Computed values

Compound	Space group	Case	experiment	Method	Remark	Result
Mn4FeCo7Zn8	P1	-	-	DFT (r2SCAN)	-	bulk modulus B_0 131 GPa
KRhO2	R3m	-	-	HSE06+BSE	-	lowest dipole-allowed exciton energy 3.085 eV
Bi(0001) on TiO2(110) (brookite structure)	-	-	-	r2SCAN+rVV10	this method failed a lab check: a work of adhesion's change between two substrates	interfacial cleavage energy 0.37 J m-2; effective work of adhesion min(W_sep, 2γ_metal) 0.37 J m-2
spinel CdLu₂S₄	-	-	-	DFT (r2SCAN)	-	root-mean-square displacement of Lu along one axis at 298 K 0.095 angstrom; root-mean-square displacement of Cd along one axis at 298 K 0.106 angstrom; root-mean-square displacement of S along one axis at 298 K 0.095 angstrom
BBiO₃	Pna2₁	-	-	r2SCAN shifted to the HSE06 gap+SOC	-	index of refraction along a at a wavelength of 589 nm 2.14; refractive index n_b at 589 nm 2.24; index of refraction along c at a wavelength of 589 nm 2.27
Pb₂Si₁₃Sn	P4̄2m	-1.2% equibiaxial strain in (001)	-	GFN1-xTB (tight binding)	-	average volume per atom 24.3 Å³/atom
CuPS₅Ta	P1̄	-	-	r2SCAN+rVV10	-	modulus of rigidity 15.9 GPa; Young's modulus E 39.9 GPa; Poisson's ratio σ 0.25; D_calc 4.29 g/cm^3; modulus of hydrostatic compression 21.9 GPa; Ranganathan–Ostoja-Starzewski anisotropy index 4.2
Ag₂HfO₆Te	R3	-	-	DFT (r2SCAN)	-	median optical transition energy 8.321 eV
Cl₆Na₂Zr	R3̄	-	-	r2SCAN+SOC	-	SOC-induced valence-band spin splitting 0.00 meV; valence-band spin-splitting strength α_v 0.00 eV Å; spin-orbit-induced spin splitting in the conduction band 0.00 meV; spin-splitting parameter α of the conduction band 0.00 eV Å
AgAuBa₃	P1̄	-	-	DFT (r2SCAN)	-	D(E_F) with spin-orbit interaction 0.87 per eV per atom
Ga₃Hf₄	P6/mmm	-	-	DFT (r2SCAN)	-	5d-projected electron count per Hf site in the occupied bands 3.0; occupied Hf 5d band center relative to the Fermi level -1.79 eV; 4s-projected electron count per Ga site in the occupied bands 1.0; occupied Ga 4s band center relative to the Fermi level -7.09 eV; 4p-projected electron count per Ga site in the occupied bands 2.4; occupied Ga 4p band center relative to the Fermi level -3.50 eV
C₂H₄N₂S₂	P2₁/c	at 4 gigapascals	-	HSE06+D3(BJ)	-	computed direct gap E_g,dir 3.228 eV
La₃Os	Pnma	(010) surface plane, La termination above LaOs	-	DFT (r2SCAN)	-	surface energy σ 0.67 J m-2
Ge₄Nb₃Sc₂	Pnma	-	-	DFT (r2SCAN)	-	E_form -0.79 eV/atom
S₂Sn	R3̄m	-	S2Sn (berndtite, P-3m1): bulk modulus = 29 GPa (single crystal, isothermal, linear P-V fit to 5 GPa, static compression); S2Sn (hexagonal, P-3m1): density = 4.5 g/cm³	r2SCAN+rVV10	-	modulus of rigidity 22.6 GPa; Young's modulus E 55.8 GPa; Poisson's ratio σ 0.24; D_calc 4.37 g/cm^3; modulus of hydrostatic compression 24.6 GPa; Ranganathan–Ostoja-Starzewski anisotropy index 5.4
Ba₂InPt₆Si	C2/m	-	-	DFT (r2SCAN)	-	size of the In NMR quadrupolar coupling C_Q 418 MHz; In NQR frequency ν_NQR (highest line) 69.1 MHz; main component V_zz of the EFG tensor at Si -3.75 ×10²¹ V/m²; electric field gradient asymmetry η at the silicon nucleus 0.56
GeSc	Cmcm	-	-	DFT (r2SCAN)	-	direction-averaged coefficient of linear thermal expansion (CLTE) at 300 K 11.4 ppm/°C; average linear thermal expansion coefficient between 300 and 1000 K 12.1 ppm/°C; full-QHA average linear expansion coefficient α at 300 K 12.0 ppm/°C; electronic component α_e of the coefficient of thermal expansion 0.1 ppm/°C; mode-averaged Grüneisen parameter ⟨γ⟩ at T = 300 K 1.59; thermal pressure coefficient at 300 K 3.2 MPa/K
K₃P₂SbSr₃	P6̄2m	-	-	DFT-PBEsol	-	lowest q = 0 optical phonon frequency ν_opt (minus sign if imaginary) -75.94 cm⁻¹
Ba2CrWO6	I4/mmm	-	-	r2SCAN+U	-	net magnetization 0.00 μB/atom
Br₆CeLa₂	C2/m	-	-	r2SCAN+rVV10	-	conduction-band effective mass along b 0.56 m₀; electron effective mass at 26° from [101] 1.7 m₀
PtSiTi	P6₃mc	-	-	PBEsol+DMFT	-	maximum long-time d-shell magnetic moment in the paramagnetic phase 0.106 μB; maximum instantaneous local moment of a d shell 1.605 μB; quasiparticle mass enhancement 1.170
BaO₆PtW	P312	-	-	DFT-PBEsol	-	lowest q = 0 optical phonon frequency ν_opt (minus sign if imaginary) 81.56 cm⁻¹; average electronic part of the relative permittivity 5.205; direction-averaged n(0) 2.281
B2 AlIr	-	-	-	DFT (r2SCAN)	-	temperature coefficient of resistivity at 300 K 0.39 % per K; 77 K resistivity 0.47 uOhm cm; resistivity of a 8 nm nanowire along the most favorable of the three axes at 300 K 42 uOhm cm; 300 K current-weighted mean free path of conduction electrons 120 nm; Drude momentum relaxation time at 300 K 79 fs; electronic thermal conductivity LσT at 300 K (Wiedemann–Franz) 230 W/(m K)
Mg2Sc2Pd	I4/mmm	-	-	SevenNet-l3i5 (machine-learned potential)	-	bulk modulus B_0 49 GPa
Bi2Ni2S5	P-1	-	-	r2SCAN+rVV10	-	E_form -0.40 eV/atom
AlGeNi₃	P1̄	-	-	DFT (r2SCAN)	-	real part of the relative permittivity at 633 nm -2.8; absorptive part ε_2 of the complex permittivity for 633 nm light 17
CCoMgY₂	P4/mmm	-	-	DFT (r2SCAN)	-	resistivity–mean free path product along the worst axis 27.4 ×10⁻¹⁶ Ω m²
BaSn₂Zn₂	I4/mmm	-	-	DFT (r2SCAN)	-	interband imaginary permittivity ε″ at 0.5 eV 56; interband imaginary permittivity ε″ at 0.75 eV 30; interband imaginary permittivity ε″ at 1 eV 18; interband imaginary permittivity ε″ at 1.25 eV 23; interband imaginary permittivity ε″ at 1.5 eV 21; interband imaginary permittivity ε″ at 2 eV 20
K₂Co(CO₃)₂·4H₂O	P2₁/c	-	-	r2SCAN+U+rVV10	without LO-TO splitting	highest optical phonon frequency at Γ 3384 cm⁻¹
AuCaNi	Imma	-	-	DFT (r2SCAN)	-	ω_p 3.42 eV; rms band velocity at the Fermi level 4.59 ×10⁵ m/s; electrical resistivity times electron MFP 20.2 ×10⁻¹⁶ Ω m²; minimum plasma frequency 3.18 eV; maximum plasma frequency 3.73 eV; resistivity × MFP along the best axis 17.9 ×10⁻¹⁶ Ω m²
Ga₂Rh	Fm3̄m	using the RhSn₂ cell parameters	-	WC	-	computed energy gap 0.00 eV
CuSc6I10	P-1	-	-	r2SCAN+rVV10	-	average volume per atom 31.8 Å³/atom